Simulation summary

Compound  Space group  Theory  Remark  Result
tetragonal Ti2CoPt2CuZn2  P-4m2, No. 115  r2SCAN  -  energy above hull 0.0 meV/atom; cohesive energy 4.64 eV/atom; states at Fermi level 0.49 per eV per atom; unenhanced Sommerfeld coefficient 9.12 mJ/(mol K²); density 11.01 g/cm³; formation energy with spin-orbit coupling -0.593 eV/atom
Ba2Ir2In3  C2/m  r2SCAN  -  energy above hull 63 meV/atom; cohesive energy 4.09 eV/atom; states at Fermi level 0.40 per eV per atom; unenhanced Sommerfeld coefficient 6.65 mJ/(mol K²); density 9.06 g/cm³; formation energy with spin-orbit coupling -0.432 eV/atom
tetragonal MgAu5Sb  P4/mmm, No. 123  r2SCAN  -  energy above hull 69 meV/atom; cohesive energy 3.24 eV/atom; states at Fermi level 0.38 per eV per atom; unenhanced Sommerfeld coefficient 6.23 mJ/(mol K²); density 13.66 g/cm³; formation energy with spin-orbit coupling -0.184 eV/atom
Ni3CoSe6  R3  r2SCAN  -  energy above hull 64 meV/atom; cohesive energy 3.68 eV/atom; states at Fermi level 0.50 per eV per atom; unenhanced Sommerfeld coefficient 11.9 mJ/(mol K²); density 6.83 g/cm³
tetragonal SrRhGa  P4/nmm, No. 129  r2SCAN  -  energy above hull 0.0 meV/atom; cohesive energy 4.06 eV/atom; states at Fermi level 0.21 per eV per atom; unenhanced Sommerfeld coefficient 1.50 mJ/(mol K²); density 6.02 g/cm³
rhombohedral YNiIr2Al4  R-3m, No. 166  r2SCAN  -  energy above hull 98 meV/atom; cohesive energy 5.49 eV/atom; states at Fermi level 0.49 per eV per atom; unenhanced Sommerfeld coefficient 9.12 mJ/(mol K²); density 8.26 g/cm³; formation energy with spin-orbit coupling -0.805 eV/atom
orthorhombic LaPtAg2  Cmcm, No. 63  r2SCAN  -  energy above hull 77 meV/atom; cohesive energy 4.40 eV/atom; states at Fermi level 0.37 per eV per atom; unenhanced Sommerfeld coefficient 3.52 mJ/(mol K²); density 10.5 g/cm³; formation energy with spin-orbit coupling -0.539 eV/atom
monoclinic YbV4O8  P21/c, No. 14  r2SCAN+U  -  energy above hull 0.0 meV/atom; states at Fermi level 0.34 per eV per atom; unenhanced Sommerfeld coefficient 10.3 mJ/(mol K²); density 5.96 g/cm³; formation energy with spin-orbit coupling -2.752 eV/atom
Mg4Zn5  I4/mmm  r2SCAN  -  energy above hull 112 meV/atom; cohesive energy 1.60 eV/atom; states at Fermi level 0.29 per eV per atom; unenhanced Sommerfeld coefficient 6.12 mJ/(mol K²); density 4.53 g/cm³
monoclinic Sc2PtGe  P21/m, No. 11  r2SCAN  -  energy above hull 0.0 meV/atom; cohesive energy 5.55 eV/atom; states at Fermi level 0.12 per eV per atom; unenhanced Sommerfeld coefficient 1.16 mJ/(mol K²); density 7.78 g/cm³; formation energy with spin-orbit coupling -1.133 eV/atom
Cs3NaU2S6  C2/m  r2SCAN+rVV10  -  energy above hull 0.0 meV/atom; cohesive energy 4.55 eV/atom; states at Fermi level 0.16 per eV per atom; unenhanced Sommerfeld coefficient 4.4 mJ/(mol K²); density 5.12 g/cm³; formation energy with spin-orbit coupling -1.732 eV/atom
tetragonal SrCu4Zn9  I4/mcm, No. 140  r2SCAN  -  energy above hull 0.0 meV/atom; cohesive energy 2.38 eV/atom; states at Fermi level 0.41 per eV per atom; unenhanced Sommerfeld coefficient 13.6 mJ/(mol K²); density 7.32 g/cm³
tetragonal Sc2Rh5GaB2  P4/mbm, No. 127  r2SCAN  -  energy above hull 0.0 meV/atom; cohesive energy 6.01 eV/atom; states at Fermi level 0.25 per eV per atom; unenhanced Sommerfeld coefficient 5.8 mJ/(mol K²); density 8.81 g/cm³
orthorhombic Co2Rh3Pt2  Cmmm, No. 65  r2SCAN  -  energy above hull 73 meV/atom; cohesive energy 5.31 eV/atom; states at Fermi level 0.98 per eV per atom; unenhanced Sommerfeld coefficient 16.10 mJ/(mol K²); density 14.06 g/cm³; formation energy with spin-orbit coupling 0.001 eV/atom
orthorhombic Rh4CuGa3  Pmmm, No. 47  r2SCAN  -  energy above hull 24 meV/atom; cohesive energy 4.87 eV/atom; states at Fermi level 0.42 per eV per atom; unenhanced Sommerfeld coefficient 8.00 mJ/(mol K²); density 10.69 g/cm³
cubic LaPrMgPb  F-43m, No. 216  r2SCAN  4f levels left out  energy above hull 110 meV/atom; states at Fermi level 0.63 per eV per atom; unenhanced Sommerfeld coefficient 5.96 mJ/(mol K²); density 6.89 g/cm³; formation energy with spin-orbit coupling -0.439 eV/atom
tetragonal Ti2Ga3  P4/m, No. 83  r2SCAN  -  energy above hull 0.0 meV/atom; cohesive energy 4.08 eV/atom; states at Fermi level 0.52 per eV per atom; unenhanced Sommerfeld coefficient 6.05 mJ/(mol K²); density 6.54 g/cm³
tetragonal Mg2AuGe  P4/mmm, No. 123  r2SCAN  -  energy above hull 125 meV/atom; cohesive energy 2.99 eV/atom; states at Fermi level 0.31 per eV per atom; unenhanced Sommerfeld coefficient 2.96 mJ/(mol K²); density 7.38 g/cm³; formation energy with spin-orbit coupling -0.317 eV/atom
tetragonal Ti2FeIr2CuGa2  P-4m2, No. 115  r2SCAN  -  energy above hull 50 meV/atom; cohesive energy 5.33 eV/atom; states at Fermi level 0.51 per eV per atom; unenhanced Sommerfeld coefficient 9.60 mJ/(mol K²); density 11.12 g/cm³; formation energy with spin-orbit coupling -0.591 eV/atom
cubic MgCu2Ga  Fm-3m, No. 225  r2SCAN  -  energy above hull 75 meV/atom; cohesive energy 3.22 eV/atom; states at Fermi level 0.20 per eV per atom; unenhanced Sommerfeld coefficient 1.88 mJ/(mol K²); density 6.68 g/cm³
tetragonal Y2MgPd4Ga3  P-4m2, No. 115  r2SCAN  -  energy above hull 48 meV/atom; cohesive energy 4.29 eV/atom; states at Fermi level 0.51 per eV per atom; unenhanced Sommerfeld coefficient 12.1 mJ/(mol K²); density 7.48 g/cm³
cubic Mo3Fe2N  P4132, No. 213  r2SCAN  -  energy above hull 53 meV/atom; cohesive energy 5.30 eV/atom; states at Fermi level 0.68 per eV per atom; unenhanced Sommerfeld coefficient 9.60 mJ/(mol K²); density 9.14 g/cm³
orthorhombic U3Ni4Si4  Immm, No. 71  r2SCAN  -  energy above hull 36 meV/atom; cohesive energy 5.48 eV/atom; states at Fermi level 0.99 per eV per atom; unenhanced Sommerfeld coefficient 25.6 mJ/(mol K²); density 9.65 g/cm³; formation energy with spin-orbit coupling -0.621 eV/atom
tetragonal ZrIn3  I4/mmm, No. 139  r2SCAN  -  energy above hull 0.0 meV/atom; cohesive energy 3.55 eV/atom; states at Fermi level 0.28 per eV per atom; unenhanced Sommerfeld coefficient 2.64 mJ/(mol K²); density 8.12 g/cm³